Computed values

We ran DFT (r2SCAN) on a 2D slab of SnAsSe$_3$ and found that its computed band gap is 0.0 eV.

When ScAuGa$_2$ (P4/mmm) is calculated with DFT (r2SCAN), the computed band gap is 0.0 eV.

We ran hybrid DFT (HSE06) on Al8PAs5Sb2 (R3m) and found that its computed band gap is 1.1 eV.

We ran GW (G0W0@r2SCAN) on ZnInAsTe (R3m) (start: r²SCAN) and found that its computed band gap is 1.0 eV.

When ScZrPd3 (C2/m) is calculated with DFT (r2SCAN), the computed band gap is 0.0 eV.

When K$_2$NaAgF$_4$ (P2/m) is calculated with hybrid DFT (HSE06), the computed band gap is 4.5 eV.

When Hf$_6$P$_2$N (C2/m) is calculated with DFT (r2SCAN), the computed band gap is 0.0 eV.

We ran hybrid DFT (HSE06) on Rb$_5$AgO$_2$(CO$_3$) (Pmm2) and found that its computed band gap is 2.5 eV.